Within DFT (r2SCAN), Ta2AuC (P63/mmc) is found to have a volume of 14.7 Å^3/atom.